DFT results

AgCoInSe₃ (Cm) was studied in MACE-MPA-0 (machine-learned potential) (remark: not the ground state), where its unit cell volume (12 atoms) equals 308.4 Å³. Within vdW-DF-cx, delafossite AlAuO₂ (R3̄m) is found to have a conventional cell volume (hexagonal axes, 12 atoms) of 133.9 Å³.